Simulation summary

compound; space group; functional; remark; result
IrLaZn; P-6m2; HSEsol; -; "cell volume V 64.01 Å³; number of atoms in the cell 3; volume per atom 21.34 Å³"
As2NaO6Tl; C2/c; r²SCAN; -; "unit-cell volume 635.2 Å³; number of formula units Z 4; volume per atom 15.88 Å³"
AuC2Co2La4Pd; I4/mmm; HSE06; -; conventional cell volume (20 atoms) 410.8 Å³
I7SV3; Cm; r2SCAN+U+rVV10; -; volume of the unit cell (22 atoms) 702.7 Å³
CaNiO3; Pm-3m; PBEsol; doubtful; "volume of the unit cell 50.86 Å³; number of atoms in the cell 5"
AlSc2Y; Immm; r²SCAN; -; cell volume V (8 atoms) 194.6 Å³
AlLaSn; Cmcm; r²SCAN; -; "unit cell volume 319.3 Å³; number of formula units Z 4"
Ag2CdLa2Zn; P-3m1; PBEsol; -; "cell volume 279.2 Å³; number of formula units Z 2"
Ag3Hg2In3Te8; P-4; HISS; -; cell volume V (16 atoms) 542.8 Å³
NbW2; Cmmm; PET-OMAD-S (machine-learned potential); -; "volume of the conventional unit cell (Z = 4) 194.9 Å³; volume per atom 16.24 Å³"
CdPbSe3Sn; P3m1; PET-MAD-S 1.6 (machine-learned potential); -; volume of the conventional unit cell (6 atoms) 159.4 Å³
Li4Ag4Au; I4/mmm; r²SCAN; -; "volume of the unit cell 288.0 Å³; number of formula units Z 2"
AlInMgO4; Imma; PBEsol; -; cell volume (Z = 4) 312.8 Å³
ScHf2B6; P6/mmm; mBEEF; -; "cell volume 88.05 Å³; number of formula units Z 1; volume per atom 9.784 Å³"
Ge2Pt; Fm-3m; PBEsol; -; "cell volume 215.9 Å³; number of formula units Z 4"
ScYO3; R-3c; MACE-MPA-0 (machine-learned potential); -; "cell volume (hexagonal axes) 436.5 Å³; number of formula units Z 6"
Al2Ta; Cmmm; LDA; -; cell volume (12 atoms) 185.6 Å³
C7H4Cl2O; P21; HSE06+D3; -; "cell volume 359.2 Å³; number of atoms in the cell 28"
Cr2O10S3; P21/m; PBE+U; -; "cell volume 438.9 Å³; number of formula units Z 2"
Hg3SeTe2; P3m1; PBEsol; -; "volume of the conventional unit cell 393.0 Å³; number of formula units Z 2"
Ga2Hf3; P4/mbm; mBEEF; -; unit cell volume (10 atoms) 187.6 Å³
Cr5MnAs2; P-4m2; PBE; -; "volume of the conventional unit cell 95.52 Å³; number of atoms in the cell 8; volume per atom 11.94 Å³"
Hf2O8TiZr; Pmm2; PET-OMAD-S (machine-learned potential); -; "unit cell volume 159.2 Å³; number of atoms in the cell 12"
In2Sc3Te6; C2/m; r2SCAN+rVV10; -; "unit cell volume (Z = 2) 677.6 Å³; volume per atom 30.80 Å³"
Hf2TiRh; P4/mmm; r2SCAN-L; -; "cell volume (4 atoms) 73.58 Å³; volume per atom 18.39 Å³"
BaP2Ta; R-3m; PBEsol; -; "volume of the unit cell (hexagonal axes) 258.5 Å³; number of atoms in the cell 12"
NaNbO2; P63/mmc; PW91; -; "unit cell volume 89.85 Å³; number of formula units Z 2"
NdMgSn; I4/mmm; r²SCAN; -; "conventional cell volume 328.6 Å³; number of formula units Z 4; volume per atom 27.38 Å³"
Co2Fe9Mn; P4/mmm; HSE03; doubtful: the cell isn't fully relaxed; unit cell volume (Z = 1) 153.1 Å³
GeZr; Pnma; SCAN; -; volume of the conventional unit cell (Z = 4) 149.2 Å³
CHf4N5Ti2; P-3m1; PW91; -; "volume of the unit cell (Z = 1) 135.7 Å³; volume per atom 11.31 Å³"
beta1-AlCu3; -; PET-OMat-S (machine-learned potential); -; unit cell volume (Z = 4) 198.2 Å³